| crystal | space group | method | result |
|---|---|---|---|
| tetragonal LiFe6PdN2 (lithium iron palladium nitride) | #131 | r²SCAN | volume of the conventional unit cell (20 atoms) 221.6 Å³; volume per atom 11.08 Å³ |
| hexagonal GaN (gallium nitride) | #194 | LDA | cell volume V 38.20 Å³; number of formula units Z 2 |
| tetragonal intermetallic Zr4FeNi | #97 | GGA-PBEsol | unit cell volume 213.6 Å³; number of atoms in the cell 12 |
| cubic K1 La1 Nb1 O6 Ti1 | #216 | MACE-MPA-0 (machine-learned potential) | volume of the conventional unit cell (Z = 4) 511.3 Å³ |
| NeCoF3 | Cmmm | r2SCAN+U | unit cell volume (10 atoms) 112.4 Å³ |
| TiPtAg | P4/nmm | r2SCAN+SOC | unit cell volume 97.54 Å³; number of formula units Z 2 |
| Sc4ZrAg | P4/mmm | r²SCAN | volume of the conventional unit cell (Z = 1) 138.5 Å³; volume per atom 23.08 Å³ |
| Mo3Rh2Ni | P-6m2 | SevenNet-0 (machine-learned potential) | volume of the unit cell (Z = 1) 87.01 Å³ |
| tetragonal Br1 Ca2 Co1 O3 | #129 | HSE06+D3(BJ) | volume of the unit cell (14 atoms) 196.1 Å³ |
| tetragonal intermetallic Hf3TaRu4 | #123 | r²SCAN | unit-cell volume (8 atoms) 132.2 Å³; volume per atom 16.53 Å³ |
| hexagonal Bi2 Si1 Zr6 | #189 | GGA-PBE | volume of the conventional unit cell 203.8 Å³; number of atoms in the cell 9 |
| cubic intermetallic SrLaAgIn | #216 | r²SCAN | volume of the unit cell (Z = 4) 486.9 Å³ |
| hexagonal intermetallic Zr2ZnAgIn2 | #187 | PET-MAD-S 1.6 (machine-learned potential) | unit-cell volume (Z = 1) 120.0 Å³ |
| K2TcH9 | P-62m | r²SCAN | cell volume V 433.4 Å³; number of atoms in the cell 36; volume per atom 12.04 Å³ |
| hexagonal ZrTe (zirconium telluride) | #187 | LDA | unit cell volume (Z = 1) 45.29 Å³ |
| Cu2HfSe3 | P21/m | PET-MAD-S 1.6 (machine-learned potential) | volume of the conventional unit cell 255.8 Å³; number of atoms in the cell 12 |